With r²SCAN with spin–orbit coupling, we obtain for mobile holes (h⁺) in maldonite (Au2Bi) (remark: The undoped crystal's own electrons and holes change the coefficient by 10 μV/K or more up to 10²¹ per cm³ at 300 K, up to 10²¹ at 600 K and up to 10²¹ at 900 K, and the second set's often at heavier doping and lower temperature too. Those values, of which some even have their sign reversed, hang on the overlap, and on giving electrons and holes the same relaxation time. r2SCAN can close a real gap) a Seebeck coefficient at 300 K and a carrier concentration of 1e+18 cm⁻³ of 0 μV K⁻¹, a Seebeck coefficient at 300 K and a carrier concentration of 1e+19 cm⁻³ of 0 μV K⁻¹, a Seebeck coefficient at 300 K and a carrier concentration of 1e+20 cm⁻³ of 0 μV K⁻¹ and a Seebeck coefficient at 300 K and a carrier concentration of 1e+21 cm⁻³ of 1 μV K⁻¹.

With HSE06 with spin–orbit coupling, we obtain for mobile holes (h⁺) in WSe2 [P-6m2] a Seebeck coefficient at 300 K and a carrier concentration of 1e+18 cm⁻³ of 510 μV K⁻¹, a Seebeck coefficient at 300 K and a carrier concentration of 1e+19 cm⁻³ of 319 μV K⁻¹, a Seebeck coefficient at 300 K and a carrier concentration of 1e+20 cm⁻³ of 164 μV K⁻¹ and a Seebeck coefficient at 300 K and a carrier concentration of 1e+21 cm⁻³ of 33 μV K⁻¹.